Simulation summary

Formula & Symmetry & Theory & Remark & Result \\
\hline
RbCdIrBrCl$_5$ & P1 & r2SCAN & - & unit-cell volume 275.3 Å³; number of atoms in the cell 9 \\
NbTaC$_2$ & P4/mmm & optB86b-vdW & - & unit-cell volume 44.97 Å³; number of formula units Z 1 \\
MnCoP & P$\bar{6}$2m & PBE & - & unit-cell volume 101.6 Å³; number of atoms in the cell 9; volume per atom 11.29 Å³ \\
Pb3CdTe4 & C2/m & PBEsol & - & unit-cell volume 507.9 Å³; number of atoms in the cell 16 \\
Li$_2$FeCoO$_4$ & C2/m & MACE-MPA-0 (machine-learned potential) & - & unit-cell volume (Z = 2) 147.4 Å³ \\
TlSbS$_2$ & R$\bar{3}$m & HSE06 & - & unit-cell volume (hexagonal axes) 312.0 Å³; number of atoms in the cell 12 \\
wurtzite AlAs & P6$_3$mc & PBEsol & doubtful & unit-cell volume 91.69 Å³; number of formula units Z 2 \\
alpha′-Ga$_2$S$_3$ & Cc & PBEsol & - & unit-cell volume (20 atoms) 431.3 Å³ \\
TaWCN & P$\bar{6}$m2 & PBEsol & - & unit-cell volume 84.24 Å³; number of formula units Z 2 \\
GeAs$_2$STe$_3$ & R3m & LDA & - & unit-cell volume (hexagonal axes, Z = 3) 514.2 Å³ \\
Ni$_3$Pd$_5$ & P4/mmm & r2SCAN & - & unit-cell volume 107.6 Å³; number of formula units Z 1 \\
C14H14N4Se6 & P-1 & r2SCAN+D3(BJ) & - & unit-cell volume 423.3 Å³; number of atoms in the cell 38 \\
Cd$_5$STe$_4$ & I$\bar{4}$ & Stillinger-Weber (force field) & - & unit-cell volume 639.1 Å³; number of atoms in the cell 20; volume per atom 31.96 Å³ \\
AlGa$_3$CO$_4$ & Cc & PBEsol & - & unit-cell volume 482.1 Å³; number of formula units Z 4 \\
Cd2Ge2N3Cl3 & R3 & r2SCAN & - & unit-cell volume (hexagonal axes) 502.3 Å³; number of formula units Z 3 \\
TiAl & P4/nmm & r2SCAN & - & unit-cell volume 65.16 Å³; number of formula units Z 2 \\
KLaPdO4 & P4/nmm & r2SCAN & - & unit-cell volume 204.5 Å³; number of formula units Z 2; volume per atom 14.61 Å³ \\
Co$_7$Al$_3$ & C2/m & r2SCAN & - & unit-cell volume (20 atoms) 228.4 Å³ \\
IrSb$_3$ & Im$\bar{3}$ & PBE0 & - & unit-cell volume 796.8 Å³; number of formula units Z 8 \\
WMnFeAl & F$\bar{4}$3m & SCAN & - & unit-cell volume 194.4 Å³; number of atoms in the cell 16 \\
IrCu$_2$Al$_3$ & P$\bar{3}$m1 & BLYP & - & unit-cell volume 84.05 Å³; number of atoms in the cell 6 \\
NaBi2MnO6 & R3 & r2SCAN+U & - & unit-cell volume (hexagonal axes) 389.4 Å³; number of atoms in the cell 30; volume per atom 12.98 Å³ \\
Fe3Pd2Pt2Ni2 & Cm & SevenNet-0 (machine-learned potential) & doubtful: it relaxed to a cell whose proportions differ from the given one's by over 8% & unit-cell volume 238.5 Å³; number of formula units Z 2 \\
Ba$_3$Al$_2$Sn$_2$ & Immm & r2SCAN & - & unit-cell volume 505.2 Å³; number of formula units Z 2; volume per atom 36.09 Å³ \\
chalcopyrite CdSiAs2 & I-42d & r2SCANh & - & unit-cell volume (Z = 4) 380.5 Å³; volume per atom 23.78 Å³ \\
Be$_7$H$_4$Te$_5$ & P3 & r2SCAN+rVV10 & - & unit-cell volume 276.0 Å³; number of atoms in the cell 16 \\
NaLiZnS$_2$ & I$\bar{4}$m2 & PBEsol & - & unit-cell volume (10 atoms) 183.2 Å³ \\
Sn2Si3C4Ge & I-4m2 & r2SCAN & - & unit-cell volume 287.2 Å³; number of formula units Z 2; volume per atom 14.36 Å³ \\
Co$_4$In$_3$Sn$_2$Sb & P3m1 & PBEsol & - & unit-cell volume (10 atoms) 180.7 Å³; volume per atom 18.07 Å³ \\
MnFeNi$_6$ & P4/mmm & PBE & - & unit-cell volume (Z = 1) 90.07 Å³ \\
C$_{10}$ZnMn$_2$O$_{10}$ & P$\bar{1}$ & rVV10 & - & unit-cell volume (23 atoms) 339.2 Å³; volume per atom 14.75 Å³ \\
ZnInPTe & R3m & r2SCAN & - & unit-cell volume (hexagonal axes, 12 atoms) 325.1 Å³ \\